Computed values

Formula  Symmetry  Case  Theory  Remark  Result
ordered In0.5Al0.5Sb  R3m, No. 160  Al-site Ge (GeAl) (site 2 of 2), on 1 of 8 sublattice sites  r²SCAN  doubtful  total spin moment m_s of the cell 0.333 μB; max. atomic spin moment m_s 0.050 μB
Ca2YTe3  Immm, No. 71  -  r2SCAN+rVV10  -  bulk modulus K 50 GPa
Ta4RuCo7  P2/m  -  SevenNet-0 (machine-learned potential)  without LO-TO splitting  highest-frequency Γ mode without LO–TO splitting 279 1/cm
Y2RuPt3Al4  P-4m2, No. 115  -  r²SCAN  -  real part of the relative permittivity at 633 nm -3.3; absorptive part ε_2 of the complex permittivity for 633 nm light 19